First-principles data

According to PBEsol+DMFT at 600 K with a fixed double counting, TiSb (space group P6_3/mmc) has a magnetic-ion PDOS normalized to the total DOS at the poorer DMFT gap edge (0 when the gap is absent or determined by a wide band) of 0.00 % and an electronic heat capacity coefficient by DMFT of 3.76 mJ/(mol K²).

At the PBEsol+DMFT at 600 K with a fixed double counting level, Rh2NiSr2 (space group Cmce) shows a magnetic-ion PDOS normalized to the total DOS at the poorer DMFT gap edge (0 when the gap is absent or determined by a wide band) of 0.00 % and an electronic heat capacity coefficient by DMFT of 27.10 mJ/(mol K²).

According to PBEsol+DMFT at 600 K with a fixed double counting, Cu12Ni5Sr2 (space group R-3m) has a magnetic-ion PDOS normalized to the total DOS at the poorer DMFT gap edge (0 when the gap is absent or determined by a wide band) of 0.00 % and an electronic heat capacity coefficient by DMFT of 29.3 mJ/(mol K²).

According to r2SCAN+DMFT at 600 K with a fixed double counting, V2CP MAX phase has a magnetic-ion PDOS normalized to the total DOS at the poorer DMFT gap edge (0 when the gap is absent or determined by a wide band) of 0.00 % and an electronic heat capacity coefficient by DMFT of 4.60 mJ/(mol K²).

According to PBEsol+DMFT at 600 K with a fixed double counting, Mn2TiHf (space group Fm-3m) (double counting: fixed, bands: pbesol, kelvin: 600) has a magnetic-ion PDOS normalized to the total DOS at the poorer DMFT gap edge (0 when the gap is absent or determined by a wide band) of 0.00 % and an electronic heat capacity coefficient by DMFT of 31.2 mJ/(mol K²).

According to r2SCAN+DMFT at 600 K with a fixed double counting, TiVCu (space group P4/nmm) has a magnetic-ion PDOS normalized to the total DOS at the poorer DMFT gap edge (0 when the gap is absent or determined by a wide band) of 0.00 % and an electronic heat capacity coefficient by DMFT of 8.1 mJ/(mol K²).

At the r2SCAN+DMFT at 600 K with a fixed double counting level, Ni4GdSi (space group Cmmm) shows a magnetic-ion PDOS normalized to the total DOS at the poorer DMFT gap edge (0 when the gap is absent or determined by a wide band) of 0.00 % and an electronic heat capacity coefficient by DMFT of 9.84 mJ/(mol K²).

At the PBEsol+DMFT at 600 K with a fixed double counting level, NiTaB (space group Pmmn) shows a magnetic-ion PDOS normalized to the total DOS at the poorer DMFT gap edge (0 when the gap is absent or determined by a wide band) of 0.00 % and an electronic heat capacity coefficient by DMFT of 3 mJ/(mol K²).

According to r2SCAN+DMFT at 600 K with a fixed double counting, Al4RuFe3 (space group I4/mmm) (double counting: fixed, bands: r2scan, kelvin: 600) has a magnetic-ion PDOS normalized to the total DOS at the poorer DMFT gap edge (0 when the gap is absent or determined by a wide band) of 0.00 % and an electronic heat capacity coefficient by DMFT of 42.4 mJ/(mol K²).

According to PBEsol+DMFT at 600 K with a fixed double counting, BeFe3Zr3Si2 (space group P-62m) (double counting: fixed, bands: pbesol, kelvin: 600) has a magnetic-ion PDOS normalized to the total DOS at the poorer DMFT gap edge (0 when the gap is absent or determined by a wide band) of 0.00 % and an electronic heat capacity coefficient by DMFT of 40.5 mJ/(mol K²).

At the PBEsol+DMFT at 600 K with a fixed double counting level, Ti3C2N (space group P-3m1) (double counting: fixed, bands: pbesol, kelvin: 600) shows a magnetic-ion PDOS normalized to the total DOS at the poorer DMFT gap edge (0 when the gap is absent or determined by a wide band) of 0.00 % and an electronic heat capacity coefficient by DMFT of 3.438 mJ/(mol K²).

At the r2SCAN+DMFT at 600 K with a fixed double counting level, Ti2TaGe2 (space group P4/mbm) shows a magnetic-ion PDOS normalized to the total DOS at the poorer DMFT gap edge (0 when the gap is absent or determined by a wide band) of 0.00 % and an electronic heat capacity coefficient by DMFT of 5.20 mJ/(mol K²).